Calculated properties

Crystal, Space group, Functional, Zone efficiency of a planar lens at 365 nm [%]
Sc2Zr2O7, "C2/m, monoclinic", "Meep, on r2SCAN with the gap of HSE06", 53